First-principles data

rhombohedral VSn2S6 (R-3), 2D sheet, thickness 1 layer by BEEF-vdW (remark: doubtful: the cells may differ in a second way, such as a distortion that only some of them made, so their differences needn't come from the stated change) → cleavage energy 0.2 J/m²
SnTiNb2S8 (C2), sheet, 1 layer by BEEF-vdW → cleavage energy 0.2 J/m²